A neutral vacancy on the As sublattice (5-fold site) in HfZrGe2As2 (P4mm) (cell size N_atoms = 24) was studied in r2SCAN, where its avg. 1NN radial relaxation around the defect (+ outward, − inward) equals 0.063 Å and its largest displacement magnitude among host-lattice atoms equals 0.084 Å. Within r2SCAN, a neutral vacancy on the Ge sublattice (site 2 of 12) in Ge3Si (Cm) (cell size N_atoms = 64) is found to have an avg. 1NN radial relaxation around the defect (+ outward, − inward) of -0.227 Å and a largest displacement magnitude among host-lattice atoms of 0.288 Å. A neutral O vacancy (4-fold site) in Ba2LuBiO6 (C2/m) (30-atom cell) was studied in r2SCAN, where its avg. 1NN radial relaxation around the defect (+ outward, − inward) equals 0.001 Å and its largest displacement magnitude among host-lattice atoms equals 0.503 Å. A neutral Sc-on-In antisite in Sc-Pd-Ag-In compound Sc4Pd2AgIn (R-3m) (cell size N_atoms = 32) was studied in r2SCAN (remark: doubtful: the result may have an error that comes from the set-up or the analysis), where its avg. 1NN radial relaxation around the defect (+ outward, − inward) equals -0.048 Å.